With r2SCAN meta-GGA, we obtain for Ge1 La5 Si2 (space group I4/mcm, tetragonal) a lanthanum 5d density of states at the Fermi energy per eV per lanthanum atom of 0.80, a lanthanum 4f density of states at the Fermi energy per eV per lanthanum atom of 0.073, a germanium 4s density of states at the Fermi energy per eV per germanium atom of 0.021, a germanium 4p density of states at the Fermi energy per eV per germanium atom of 0.18 and a silicon 3p density of states at the Fermi energy per eV per silicon atom of 0.12.

Calculations on B6 Ta2 W1 (space group R-3m, rhombohedral) with LDA (VWN) yield a DOS near EF (about ±0.4 eV) of 0.361 states/eV per atom.

Calculations on HfCu5Au6 (space group Immm) with r2SCAN meta-GGA yield an unscreened intraband plasma energy of 5.20 eV, a lowest bare plasma energy over all polarisations of 3.71 eV, a Q_LSP (−ε′/ε″) at 633 nm of 0.39, a solar absorptance at zero transmittance of 32 %, a daylight transmission at 10 nm thickness of 24 % and a hyperbolic bandwidth of 0.00 eV.

With r2SCAN meta-GGA, we obtain for Sb2 Ta3 V3 (space group R32, rhombohedral) a main component Vzz of the EFG tensor at Ta of -4.47 ×10²¹ V/m², an EFG asymmetry parameter η at the Ta site of 0.46, a magnitude of the Ta quadrupole coupling constant of 342 MHz, a highest Ta NQR frequency of 71.8 MHz, a main component Vzz of the EFG tensor at V of -3.71 ×10²¹ V/m² and an EFG asymmetry parameter η at the V site of 0.07.

With r2SCAN+rVV10, we obtain for La3 N1 P1 (space group P2_1/m, monoclinic) a logarithmic volume derivative of the magnetic moment of 1.83 and an incompressibility K of 39.0 GPa.

Calculations on Ba1 Cu1 Sc1 Se3 (space group P2_1/m, monoclinic) with r2SCAN+rVV10 yield an electron effective mass m* of 0.58 m0.

Calculations on Ge1 Nb2 (space group P-62m, hexagonal) with r2SCAN meta-GGA (remark: the magnetic order is undecided) yield a max. atomic moment of 0.06 Bohr magnetons, a magnetisation μ0M of 0.02 T, an absolute DOS spin polarization at EF of 3 % and a magnetic energy difference ΔE = E_other − EFM (lowest-energy other order) of 0.0 meV per magnetic atom.

Calculations on As2 Ga3 In1 Sb2 (space group R3m, rhombohedral) (+3% biaxial strain in (11-20), no Poisson relaxation) with r2SCAN meta-GGA yield an elastic strain energy of 19.66 meV per atom and an avg. in-plane stress (+ = tension) of 3.609 GPa.

Calculations on As1 Cu2 S2 Se1 (space group Cmc2_1, orthorhombic) with r2SCAN meta-GGA yield a copper 3d density of states at the Fermi energy per eV per copper atom of 0.58, an arsenic 4s density of states at the Fermi energy per eV per arsenic atom of 0.11, an arsenic 4p density of states at the Fermi energy per eV per arsenic atom of 0.11, a selenium 4p density of states at the Fermi energy per eV per selenium atom of 0.67 and a sulfur 3p density of states at the Fermi energy per eV per sulfur atom of 0.58.

Calculations on F6 K1 Na1 Rh1 (space group P312, trigonal) with HSE06 hybrid DFT yield a calculated Eg of 2.4 eV.

Calculations on Cs2 Pt1 Se2 (space group Immm, orthorhombic) with r2SCAN+rVV10 shifted to the HSE06 gap yield a RI at 589 nm (along a) of 2.97, an index of refraction for b-polarized light (589 nm) of 2.53 and a c-axis refractive index at 589 nm of 2.19.

With PET-OMat-S (machine-learned potential), we obtain for C1 N1 Ta1 V1 (space group P31m, trigonal) an incompressibility of 275 GPa.